## CoAg (P4mm)
DFT (PBEsol) results
unit-cell volume (Z = 3): 81.67 Å³
volume per atom: 13.61 Å³

## trigonal HgCdTe$_{2}$ (P3m1)
r2SCAN meta-GGA results
unit-cell volume: 141.8 Å³
number of atoms in the cell: 4
volume per atom: 35.46 Å³

## trigonal SbTe (P$\bar{3}$m1)
PET-OMAD-S (machine-learned potential) results
unit-cell volume: 372.2 Å³
number of atoms in the cell: 12

## trigonal AlAg$_{2}$Co$_{2}$As (P3m1)
DFT (PBE) results
unit-cell volume (Z = 1): 92.45 Å³
volume per atom: 15.41 Å³

## tetragonal Zr$_{2}$Ba$_{2}$O$_{5}$ (P4/mmm)
r2SCAN meta-GGA results
unit-cell volume (Z = 1): 147.1 Å³

## Mo4CdGeC2 (Amm2)
r2SCAN meta-GGA results
unit-cell volume (16 atoms): 222.0 Å³

## tetragonal CaBaCl$_{4}$F$_{16}$ (P422)
r2SCAN+rVV10 results
unit-cell volume (22 atoms): 364.8 Å³

## tetragonal InNi$_{2}$Ti$_{2}$ (P4/mbm)
DFT (PBEsol) results
unit-cell volume (Z = 2): 144.6 Å³

## orthorhombic In$_{8}$P$_{7}$As (Fmm2)
DFT (PBEsol) results
unit-cell volume (64 atoms): 1646 Å³

## AlTaO4 (Cmc21)
DFT (PBE) results
unit-cell volume: 293.9 Å³
number of formula units Z: 4
volume per atom: 12.25 Å³

## tetragonal ZnIrTi$_{4}$ (P4/mmm)
r2SCAN meta-GGA results
unit-cell volume (6 atoms): 94.20 Å³

## rock-salt strontium selenide (Fm$\bar{3}$m)
PET-OMat-S (machine-learned potential) results
unit-cell volume: 250.6 Å³
number of formula units Z: 4

## AgCuF3 (P4/mmm)
r2SCAN+U results
unit-cell volume: 62.75 Å³
number of atoms in the cell: 5

## tetragonal Al$_{2}$MnV (P4/mmm)
SevenNet-0 (machine-learned potential) results
unit-cell volume (Z = 1): 55.69 Å³

## B2 PdCu (Pm-3m)
EAM (force field) results
unit-cell volume (Z = 1): 27.31 Å³

## orthorhombic InCa$_{2}$ (Pnma)
DFT (PBEsol) results
unit-cell volume: 370.1 Å³
number of formula units Z: 4